Simulation summary

formula & symmetry & case & observed & functional & remark & result \\
\hline
Sr3ZnNiO6 & R-3c & at 300 K & - & r2SCAN+U & - & a-axis lattice thermal conductivity of a single 100 nm grain 2.9 W/m·K; grain-interior phonon thermal conductivity parallel to b at 100 nm grain size 2.9 W/m·K; c-axis κ_ph within one 100 nm crystallite 4.2 W/m·K \\
pyrochlore samarium dititanate & - & - & band gap 3.5 eV & GW (G0W0 from r2SCAN) & 4f levels left out & calculated smallest direct band-gap energy E_g,dir 4.79 eV; Z_VBM 0.74; quasiparticle weight at the conduction band minimum 0.73 \\
strontium pentafluoroaluminate & P212121 & - & - & r²SCAN & - & electron effective mass m* 0.52 m_0 \\
Ni2MnSnO6 & R3 & tin-119 Mössbauer spectra & - & r²SCAN & - & isomeric shift of Sn referred to CaSnO3 or SnO2 0.26 mm/s; quadrupole splitting (QS) at the Sn site -0.20 mm/s; electric field gradient (EFG) V_zz at tin nuclei 2.37 ×10²¹ V/m²; η_Q(Sn) 0.00 \\
Ba2Mn(BO3)2 & R-3m & - & - & HSE & - & high-frequency relative permittivity 3.33; refr. index 1.82; optical birefringence 0.118; reflectivity below the band gap 0.085; electronic dipole polarizability 14.9 Å³ per formula unit \\
GaAlSTeSe & P1 & - & - & AM05 & doubtful: it includes the strain energy of another functional's geometry & energy relative to the P1 ordering with 71% unlike pairs 6.836 meV per atom \\
FeCo6Ga3 & P21/m & - & - & r²SCAN & - & average volume per atom 11.6 Å^3/atom \\
FeCo9Pt2 & P3m1 & - & - & GGA-PBEsol & - & average volume per atom 11.5 Å^3/atom \\
Y3ScO6 & R-3 & - & - & HSE & - & calculated smallest direct band-gap energy E_g,dir 6.23 eV; calculated fundamental gap including spin–orbit effects 6.21 eV; ρ 4.83 g cm⁻³; energy relative to the most stable decomposition products -5 meV per atom \\
PNO2F6 & Cmmm & 0.5 GPa & - & HSE06+D3 & - & calculated band-gap energy 5.38 eV \\
La6Ru2Ga & C2/m & - & - & r²SCAN & - & second-order elastic constant C44 21.5 GPa; second-order elastic constant C55 17.4 GPa; second-order elastic constant C66 12.5 GPa; second-order elastic constant C15 1.2 GPa; second-order elastic constant C25 1.3 GPa; second-order elastic constant C35 2.5 GPa \\
V6FePd & Pm-3 & - & - & r2SCAN with spin–orbit coupling & - & orbital moment per Fe atom (M ∥ a) 0.031 Bohr magnetons \\